Simulation summary

beta-Fe2O(PO4) was studied in r2SCAN+U, where its spin polarisation of a current along its best direction equals 95 %, its largest altermagnetic splitting equals 0.94 eV, its mean altermagnetic splitting equals 0.290 eV and its lead of the best altermagnetic order over the best other equals 25.6 meV per magnetic atom.